First-principles data

r2SCAN+rVV10 predicts that orthorhombic K2Te2Zn in Ibam, No. 72 has a one-dimensional r.m.s. amplitude of vibration of potassium atoms at 298 K of 0.165 angstrom, a one-dimensional r.m.s. amplitude of vibration of zinc atoms at 298 K of 0.139 angstrom and a one-dimensional r.m.s. amplitude of vibration of tellurium atoms at 298 K of 0.141 angstrom.
r2SCAN meta-GGA gives orthorhombic Ba2F6Sr in Immm, No. 71 a one-dimensional r.m.s. amplitude of vibration of barium atoms at 298 K of 0.088 angstrom, a one-dimensional r.m.s. amplitude of vibration of strontium atoms at 298 K of 0.089 angstrom and a one-dimensional r.m.s. amplitude of vibration of fluorine atoms at 298 K of 0.110 angstrom.
r2SCAN meta-GGA predicts that CGaNb2 MAX phase in P63/mmc, No. 194 has a one-dimensional r.m.s. amplitude of vibration of niobium atoms at 298 K of 0.055 angstrom, a one-dimensional r.m.s. amplitude of vibration of gallium atoms at 298 K of 0.090 angstrom and a one-dimensional r.m.s. amplitude of vibration of carbon atoms at 298 K of 0.064 angstrom.
r2SCAN meta-GGA predicts that cubic Se8SiV4 in F-43m, No. 216 has a one-dimensional r.m.s. amplitude of vibration of vanadium atoms at 298 K of 0.087 angstrom, a one-dimensional r.m.s. amplitude of vibration of silicon atoms at 298 K of 0.079 angstrom and a one-dimensional r.m.s. amplitude of vibration of selenium atoms at 298 K of 0.085 angstrom.
r2SCAN+rVV10 predicts that orthorhombic K2NiS4V in Fddd, No. 70 has a one-dimensional r.m.s. amplitude of vibration of potassium atoms at 298 K of 0.156 angstrom, a one-dimensional r.m.s. amplitude of vibration of nickel atoms at 298 K of 0.125 angstrom, a one-dimensional r.m.s. amplitude of vibration of vanadium atoms at 298 K of 0.106 angstrom and a one-dimensional r.m.s. amplitude of vibration of sulfur atoms at 298 K of 0.131 angstrom.
r2SCAN+rVV10 predicts that cubic Ba6S8Zr in Fm-3m, No. 225 has a one-dimensional r.m.s. amplitude of vibration of barium atoms at 298 K of 0.105 angstrom, a one-dimensional r.m.s. amplitude of vibration of zirconium atoms at 298 K of 0.089 angstrom and a one-dimensional r.m.s. amplitude of vibration of sulfur atoms at 298 K of 0.101 angstrom.
r2SCAN meta-GGA predicts that tetragonal NaORb in P4/nmm, No. 129 has a one-dimensional r.m.s. amplitude of vibration of rubidium atoms at 298 K of 0.150 angstrom, a one-dimensional r.m.s. amplitude of vibration of sodium atoms at 298 K of 0.118 angstrom and a one-dimensional r.m.s. amplitude of vibration of oxygen atoms at 298 K of 0.115 angstrom.
r2SCAN meta-GGA gives orthorhombic Cu2O2Tl in Imma, No. 74 a one-dimensional r.m.s. amplitude of vibration of thallium atoms at 298 K of 0.143 angstrom, a one-dimensional r.m.s. amplitude of vibration of copper atoms at 298 K of 0.122 angstrom and a one-dimensional r.m.s. amplitude of vibration of oxygen atoms at 298 K of 0.122 angstrom.
r2SCAN meta-GGA gives orthorhombic O4SrY2 in Cmcm, No. 63 a one-dimensional r.m.s. amplitude of vibration of strontium atoms at 298 K of 0.083 angstrom, a one-dimensional r.m.s. amplitude of vibration of yttrium atoms at 298 K of 0.067 angstrom and a one-dimensional r.m.s. amplitude of vibration of oxygen atoms at 298 K of 0.081 angstrom.
r2SCAN meta-GGA gives trigonal As4Cu2Mg2Sr3 in P-3m1, No. 164 a one-dimensional r.m.s. amplitude of vibration of strontium atoms at 298 K of 0.092 angstrom, a one-dimensional r.m.s. amplitude of vibration of magnesium atoms at 298 K of 0.094 angstrom, a one-dimensional r.m.s. amplitude of vibration of copper atoms at 298 K of 0.101 angstrom and a one-dimensional r.m.s. amplitude of vibration of arsenic atoms at 298 K of 0.086 angstrom.
r2SCAN meta-GGA gives trigonal Ba3MoO9Sc2 in P-3m1, No. 164 a one-dimensional r.m.s. amplitude of vibration of barium atoms at 298 K of 0.079 angstrom, a one-dimensional r.m.s. amplitude of vibration of scandium atoms at 298 K of 0.062 angstrom, a one-dimensional r.m.s. amplitude of vibration of molybdenum atoms at 298 K of 0.054 angstrom and a one-dimensional r.m.s. amplitude of vibration of oxygen atoms at 298 K of 0.089 angstrom.
r2SCAN meta-GGA predicts that cubic Cd2O7Sb2 in Fd-3m, No. 227 has a one-dimensional r.m.s. amplitude of vibration of cadmium atoms at 298 K of 0.085 angstrom, a one-dimensional r.m.s. amplitude of vibration of antimony atoms at 298 K of 0.051 angstrom and a one-dimensional r.m.s. amplitude of vibration of oxygen atoms at 298 K of 0.079 angstrom.
r2SCAN meta-GGA predicts that hexagonal B3BiF12 in P63/m, No. 176 has a one-dimensional r.m.s. amplitude of vibration of bismuth atoms at 298 K of 0.108 angstrom, a one-dimensional r.m.s. amplitude of vibration of boron atoms at 298 K of 0.116 angstrom and a one-dimensional r.m.s. amplitude of vibration of fluorine atoms at 298 K of 0.164 angstrom.
r2SCAN meta-GGA gives tetragonal GeN4SiZn2 in I-4, No. 82 a one-dimensional r.m.s. amplitude of vibration of zinc atoms at 298 K of 0.068 angstrom, a one-dimensional r.m.s. amplitude of vibration of germanium atoms at 298 K of 0.053 angstrom, a one-dimensional r.m.s. amplitude of vibration of silicon atoms at 298 K of 0.053 angstrom and a one-dimensional r.m.s. amplitude of vibration of nitrogen atoms at 298 K of 0.061 angstrom.
r2SCAN meta-GGA gives orthorhombic BaCCuF2O3 in Pbcm, No. 57 a one-dimensional r.m.s. amplitude of vibration of barium atoms at 298 K of 0.095 angstrom, a one-dimensional r.m.s. amplitude of vibration of copper atoms at 298 K of 0.088 angstrom, a one-dimensional r.m.s. amplitude of vibration of carbon atoms at 298 K of 0.083 angstrom, a one-dimensional r.m.s. amplitude of vibration of oxygen atoms at 298 K of 0.099 angstrom and a one-dimensional r.m.s. amplitude of vibration of fluorine atoms at 298 K of 0.124 angstrom.
r2SCAN meta-GGA predicts that tetragonal Al2S4Zn in I-4, No. 82 has a one-dimensional r.m.s. amplitude of vibration of zinc atoms at 298 K of 0.105 angstrom, a one-dimensional r.m.s. amplitude of vibration of aluminum atoms at 298 K of 0.092 angstrom and a one-dimensional r.m.s. amplitude of vibration of sulfur atoms at 298 K of 0.095 angstrom.
r2SCAN+rVV10 gives orthorhombic Ba2MgP2 in Ibam, No. 72 a one-dimensional r.m.s. amplitude of vibration of barium atoms at 298 K of 0.118 angstrom, a one-dimensional r.m.s. amplitude of vibration of magnesium atoms at 298 K of 0.108 angstrom and a one-dimensional r.m.s. amplitude of vibration of phosphorus atoms at 298 K of 0.111 angstrom.
r2SCAN meta-GGA predicts that BiGaRuO6 in P42nm has a one-dimensional r.m.s. amplitude of vibration of bismuth atoms at 298 K of 0.058 angstrom, a one-dimensional r.m.s. amplitude of vibration of gallium atoms at 298 K of 0.064 angstrom, a one-dimensional r.m.s. amplitude of vibration of ruthenium atoms at 298 K of 0.051 angstrom and a one-dimensional r.m.s. amplitude of vibration of oxygen atoms at 298 K of 0.077 angstrom.
r2SCAN meta-GGA gives monoclinic CdO6Sr2U in P21/c, No. 14 a one-dimensional r.m.s. amplitude of vibration of strontium atoms at 298 K of 0.092 angstrom, a one-dimensional r.m.s. amplitude of vibration of cadmium atoms at 298 K of 0.078 angstrom, a one-dimensional r.m.s. amplitude of vibration of uranium atoms at 298 K of 0.064 angstrom and a one-dimensional r.m.s. amplitude of vibration of oxygen atoms at 298 K of 0.102 angstrom.
r2SCAN meta-GGA gives cubic Be3Te4Zn in P-43m, No. 215 a one-dimensional r.m.s. amplitude of vibration of zinc atoms at 298 K of 0.102 angstrom, a one-dimensional r.m.s. amplitude of vibration of beryllium atoms at 298 K of 0.104 angstrom and a one-dimensional r.m.s. amplitude of vibration of tellurium atoms at 298 K of 0.086 angstrom.
r2SCAN+rVV10 predicts that SbBrO2F6 in P2/c has a one-dimensional r.m.s. amplitude of vibration of antimony atoms at 298 K of 0.128 angstrom, a one-dimensional r.m.s. amplitude of vibration of bromine atoms at 298 K of 0.137 angstrom, a one-dimensional r.m.s. amplitude of vibration of oxygen atoms at 298 K of 0.184 angstrom and a one-dimensional r.m.s. amplitude of vibration of fluorine atoms at 298 K of 0.175 angstrom.
r2SCAN meta-GGA predicts that monoclinic Ca2N3V in C2/c, No. 15 has a one-dimensional r.m.s. amplitude of vibration of calcium atoms at 298 K of 0.087 angstrom, a one-dimensional r.m.s. amplitude of vibration of vanadium atoms at 298 K of 0.063 angstrom and a one-dimensional r.m.s. amplitude of vibration of nitrogen atoms at 298 K of 0.091 angstrom.
r2SCAN meta-GGA predicts that orthorhombic AsBePSn in I212121, No. 24 has a one-dimensional r.m.s. amplitude of vibration of beryllium atoms at 298 K of 0.095 angstrom, a one-dimensional r.m.s. amplitude of vibration of tin atoms at 298 K of 0.084 angstrom, a one-dimensional r.m.s. amplitude of vibration of arsenic atoms at 298 K of 0.082 angstrom and a one-dimensional r.m.s. amplitude of vibration of phosphorus atoms at 298 K of 0.083 angstrom.
r2SCAN meta-GGA gives cubic La6O12Sb4Te3 in Fd-3m, No. 227 a one-dimensional r.m.s. amplitude of vibration of lanthanum atoms at 298 K of 0.079 angstrom, a one-dimensional r.m.s. amplitude of vibration of antimony atoms at 298 K of 0.080 angstrom, a one-dimensional r.m.s. amplitude of vibration of oxygen atoms at 298 K of 0.091 angstrom and a one-dimensional r.m.s. amplitude of vibration of tellurium atoms at 298 K of 0.109 angstrom.
r2SCAN meta-GGA gives hexagonal PdPrZn in P-62m, No. 189 a one-dimensional r.m.s. amplitude of vibration of praseodymium atoms at 298 K of 0.097 angstrom, a one-dimensional r.m.s. amplitude of vibration of palladium atoms at 298 K of 0.109 angstrom and a one-dimensional r.m.s. amplitude of vibration of zinc atoms at 298 K of 0.119 angstrom.
r2SCAN+U gives schafarzikite-type NiO4Sb2 a one-dimensional r.m.s. amplitude of vibration of nickel atoms at 298 K of 0.090 angstrom, a one-dimensional r.m.s. amplitude of vibration of antimony atoms at 298 K of 0.099 angstrom and a one-dimensional r.m.s. amplitude of vibration of oxygen atoms at 298 K of 0.113 angstrom.
r2SCAN meta-GGA gives spinel Cr2MnS4 a one-dimensional r.m.s. amplitude of vibration of manganese atoms at 298 K of 0.089 angstrom, a one-dimensional r.m.s. amplitude of vibration of chromium atoms at 298 K of 0.076 angstrom and a one-dimensional r.m.s. amplitude of vibration of sulfur atoms at 298 K of 0.082 angstrom.
r2SCAN meta-GGA gives tetragonal Hf2Pt4Sb4Ti in I-42m, No. 121 a one-dimensional r.m.s. amplitude of vibration of hafnium atoms at 298 K of 0.064 angstrom, a one-dimensional r.m.s. amplitude of vibration of titanium atoms at 298 K of 0.069 angstrom, a one-dimensional r.m.s. amplitude of vibration of platinum atoms at 298 K of 0.069 angstrom and a one-dimensional r.m.s. amplitude of vibration of antimony atoms at 298 K of 0.071 angstrom.
r2SCAN+rVV10 gives 2H-I2Pb in P-3m1, No. 164 a one-dimensional r.m.s. amplitude of vibration of lead atoms at 298 K of 0.178 angstrom and a one-dimensional r.m.s. amplitude of vibration of iodine atoms at 298 K of 0.177 angstrom.
r2SCAN meta-GGA gives monoclinic O12Ru2Sr6Ti in C2/m, No. 12 a one-dimensional r.m.s. amplitude of vibration of strontium atoms at 298 K of 0.079 angstrom, a one-dimensional r.m.s. amplitude of vibration of titanium atoms at 298 K of 0.063 angstrom, a one-dimensional r.m.s. amplitude of vibration of ruthenium atoms at 298 K of 0.052 angstrom and a one-dimensional r.m.s. amplitude of vibration of oxygen atoms at 298 K of 0.088 angstrom.
r2SCAN meta-GGA predicts that rhombohedral O24P6Ti3W in R3, No. 146 has a one-dimensional r.m.s. amplitude of vibration of titanium atoms at 298 K of 0.070 angstrom, a one-dimensional r.m.s. amplitude of vibration of tungsten atoms at 298 K of 0.060 angstrom, a one-dimensional r.m.s. amplitude of vibration of phosphorus atoms at 298 K of 0.072 angstrom and a one-dimensional r.m.s. amplitude of vibration of oxygen atoms at 298 K of 0.115 angstrom.
r2SCAN meta-GGA predicts that trigonal GeNa2O6Te in P-31c, No. 163 has a one-dimensional r.m.s. amplitude of vibration of sodium atoms at 298 K of 0.103 angstrom, a one-dimensional r.m.s. amplitude of vibration of germanium atoms at 298 K of 0.066 angstrom, a one-dimensional r.m.s. amplitude of vibration of tellurium atoms at 298 K of 0.063 angstrom and a one-dimensional r.m.s. amplitude of vibration of oxygen atoms at 298 K of 0.081 angstrom.